DFT results

Crystal & Space group & Theory & Result \\
\hline
Hf₂TiO₆ & P3̄m1 & PBEsol & conventional cell volume 90.76 Å³; number of atoms in the cell 9 \\
Rb2MgSiS4 & F222 & r2SCAN+rVV10 & cell volume (64 atoms) 1795 Å³ \\
Y6ScAlN8 & C2/m & r2SCAN & cell volume V (32 atoms) 431.3 Å³; volume per atom 13.48 Å³ \\
PbAl₂HfO₆ & P4/mmm & MACE-MPA-0 (machine-learned potential) & unit cell volume (Z = 1) 105.4 Å³ \\
MgZrZnIn & Pmmm & r2SCAN & volume of the conventional unit cell 78.32 Å³; number of atoms in the cell 4; volume per atom 19.58 Å³ \\
Zn₇Al₆ & R3̄m & r2SCAN & unit cell volume (hexagonal axes) 600.6 Å³; number of atoms in the cell 39 \\
Sr₂AuAl & R3m & WC & unit cell volume (hexagonal axes) 401.5 Å³; number of atoms in the cell 12 \\
Fe₆GaSi & P4/mmm & PBEsol & volume of the unit cell 87.87 Å³; number of formula units Z 1 \\
BaZn₂Al₅ & Immm & r2SCAN & volume of the unit cell 319.3 Å³; number of atoms in the cell 16 \\
AlCo & R3̄m & PBEsol & cell volume (hexagonal axes, Z = 3) 72.14 Å³; volume per atom 12.02 Å³ \\
MgCd2Se2Te & Cm & r2SCAN & cell volume 360.3 Å³; number of atoms in the cell 12; volume per atom 30.03 Å³ \\
Ba3SrGe2 & P21/m & PBEsol & volume of the conventional unit cell 429.7 Å³; number of formula units Z 2 \\
yttrium monoaluminate (YAlO₃) & C2/m & MACE-MPA-0 (machine-learned potential) & unit cell volume 242.4 Å³; number of formula units Z 4 \\
BaLa2O4 & Pnma & r2SCAN & unit cell volume (28 atoms) 502.9 Å³; volume per atom 17.96 Å³ \\
GaBNSb & P6̄m2 & PBE+D3(BJ) & unit cell volume 73.02 Å³; number of atoms in the cell 4; volume per atom 18.25 Å³ \\
Ti8CuRuRh2 & I4/mmm & SOGGA11 & unit-cell volume 382.2 Å³; number of formula units Z 2; volume per atom 15.92 Å³ \\
ScFe₂Co₂Ge₂ & Pnnm & PBE & volume of the unit cell 192.1 Å³; number of formula units Z 2; volume per atom 13.72 Å³ \\
SnSi₉ & Imm2 & HSE12 & cell volume 424.5 Å³; number of formula units Z 2; volume per atom 21.23 Å³ \\
TiSeF8 & P21/c & r2SCAN+rVV10 & volume of the unit cell 579.2 Å³; number of formula units Z 4 \\
Mn₃Fe₃SnGe & P6̄m2 & PBEsol & conventional cell volume (8 atoms) 98.49 Å³ \\
Cs2RbKI4 & R-3m & r2SCAN+rVV10 & volume of the unit cell (hexagonal axes) 1221 Å³; number of formula units Z 3 \\
Sb₄O₅Br₂ & P2₁/c & r2SCAN+rVV10 & unit cell volume 451.7 Å³; number of atoms in the cell 22 \\
TiWN & Imma & r2SCAN & unit cell volume 143.4 Å³; number of formula units Z 4 \\
YPdGe & F-43m & PBE & unit-cell volume (Z = 4) 265.8 Å³ \\
Zr3Pd4 & R-3 & r2SCAN & unit-cell volume (hexagonal axes) 758.5 Å³; number of formula units Z 6 \\
Cd₃BeTe₄ & I4̄2m & r2SCAN & unit cell volume 507.0 Å³; number of atoms in the cell 16 \\
Ti₃MoSi₃Ge & Pm & PBE & cell volume 120.4 Å³; number of formula units Z 1 \\
InSc₂GaAl₂N₆ & Cm & PET-OMat-S+D3(BJ) (machine-learned potential) & unit cell volume (24 atoms) 303.3 Å³; volume per atom 12.64 Å³ \\
BaLa₂Pt & R3̄m & PBEsol & cell volume (hexagonal axes, Z = 3) 463.7 Å³; volume per atom 38.64 Å³ \\
La₅Sb₃ & P6₃/mcm & PBEsol & unit-cell volume (Z = 2) 505.1 Å³; volume per atom 31.57 Å³ \\
LiCu2Mn6Te9 & Imm2 & r2SCAN & unit-cell volume 1063 Å³; number of formula units Z 2 \\
La2Ru3Co & R-3m & SevenNet-l3i5 (machine-learned potential) & unit cell volume (hexagonal axes, Z = 3) 334.1 Å³ \\